Simulation summary

With DFT (r2SCAN), we obtain for CuPdZr (I4mm, #107) a plasma frequency of 4.25 eV, an rms Fermi velocity ⟨v_F²⟩^(1/2) of 5.05 ×10⁵ m/s, a ρλ of 14.5 ×10⁻¹⁶ Ω m², an ωp,min of 3.77 eV, a maximum plasma energy ħω_p of 4.48 eV and a best-axis ρλ of 13.3 ×10⁻¹⁶ Ω m².